Simulation summary

According to r2SCAN meta-GGA, the monoclinic Ag2Al2SeS3(001) surface (space group C2, monoclinic) (S-terminated, with Al beneath and, on the other side, Ag-terminated, with Se beneath) has a mean surface excess energy per unit area of 0.47 J m⁻², a position of filled surface states above the valence band edge of 0.14 eV and a mean direction-averaged surface stress (tensile positive) of 0.0 N/m.
According to r2SCAN with HSE06 band edges, interstitial O (O_{i}) in monoclinic Y2Si2O7 (space group P21/m, monoclinic) has a no. of unpaired e⁻ (charge +2) of 0.00, a no. of unpaired e⁻ (charge +1) of 1, a no. of unpaired e⁻ (charge 0) of 0.00 and a no. of unpaired e⁻ (charge -2) of 0.00.
According to r2SCAN+rVV10, monoclinic C6H4N3NaO3S (space group P21/c, monoclinic) has a mean Bader atomic volume of sodium of 7.9 Å³, a mean Bader atomic volume of carbon of 11.6 Å³, a mean Bader atomic volume of oxygen of 17.1 Å³, a mean Bader atomic volume of nitrogen of 15.3 Å³, a mean Bader atomic volume of hydrogen of 6.6 Å³ and a mean Bader atomic volume of sulfur of 5.1 Å³.
According to strained cells' levels (r2SCAN, without spin-orbit coupling), orthorhombic CuSbTeSe (space group Pnma, orthorhombic) (temperature: 600, bands: hse06, carriers: electrons, doping: 19) has a conduction-band deformation potential of 1.4 eV.
According to r2SCAN meta-GGA, Mg2NiPdGe2 (space group Ibam) has an unscreened free-carrier plasma energy ħω_p of 5.02 eV, an unscreened plasma energy (minimum over polarisation directions) of 4.75 eV, a position of the lowest plasmon resonance of 15.78 eV, a plasmonic FOM (−Re ε/Im ε) at 633 nm of 0.28, a fraction of incident sunlight absorbed by an opaque specimen of 38 % and a visible light transmittance of a 10 nm film of 40 %.
According to r2SCAN meta-GGA, monoclinic Mg2Zn5O7 (space group C2/m, monoclinic) has an a of 9.970 Å, a b-axis lattice constant of 3.007 Å and a unit cell dimension c of 9.012 Å.
At the r2SCAN+rVV10 level, 88.7Al2O3-11.3TeO2 glass (mol%) (remark: a learned potential made the glass) shows a ρ of 3.442 g/cm3, a modulus of elasticity in tension of 157.813 GPa, an average cation CN of 4.588, a mean bond distance of 1.823 Å and a ΔE_f of -3.073 eV atom⁻¹.
At the r2SCAN meta-GGA level, orthorhombic CrRh3Zn2 (space group Cmmm, orthorhombic) shows a largest sphere-integrated spin magnetic moment of 2.52 Bohr magnetons.
At the r2SCAN meta-GGA level, rhombohedral Sr2MgRuO6 (space group R-3, rhombohedral) shows a magnetisation μ_0M of 0.19 T and a P(E_F) of 100 %.
At the r2SCAN meta-GGA level, monoclinic Sr2PdZn2 (space group C2/m, monoclinic) shows an imaginary dielectric function ε_2 (interband only) at 0.5 eV of 70, an imaginary dielectric function ε_2 (interband only) at 0.75 eV of 45, an imaginary dielectric function ε_2 (interband only) at 1 eV of 35, an imaginary dielectric function ε_2 (interband only) at 1.25 eV of 25, an imaginary dielectric function ε_2 (interband only) at 1.5 eV of 16 and an imaginary dielectric function ε_2 (interband only) at 2 eV of 10.
According to DFT-LDA, cubic MgZrIrAl (space group F-43m, cubic) (remark: without LO-TO splitting) has a top zone-centre optical mode of 346 cm-1.
At the r2SCAN+rVV10 level, orthorhombic Sr3BiAs (space group Pmmn, orthorhombic) shows a mean Bader atomic volume of strontium of 22.7 Å³, a mean Bader atomic volume of bismuth of 64.1 Å³ and a mean Bader atomic volume of arsenic of 47.1 Å³.
At the r2SCAN meta-GGA level, hexagonal Zr3ZnC2 (space group P63/mmc, hexagonal) shows an imaginary dielectric function ε_2 (interband only) at 3 eV of 15 and an imaginary dielectric function ε_2 (interband only) at 5 eV of 8.1.
According to r2SCAN with HSE06 band edges, the Mo/a-ZrO2 interface (remark: a learned potential made the glass; doubtful) has a Φ_Bp of 3.844 eV.
According to r2SCAN+rVV10, triclinic BiAlBr6 (space group P-1, triclinic) has a hull distance of 1 meV/atom, a cohesive energy per atom of 2.93 eV atom⁻¹, a mass density of 4.57 g/cm3 and a formation energy E_f calculated with spin–orbit coupling (SOC) of -0.985 eV atom⁻¹.
At the r2SCAN shifted to the HSE06 gap+SOC level, tetragonal RbKMg2Bi2 (space group P4mm, tetragonal) shows a refractive index at 589 nm (E ⊥ c) of 3.60 and a refractive index n_c at 589 nm of 3.44.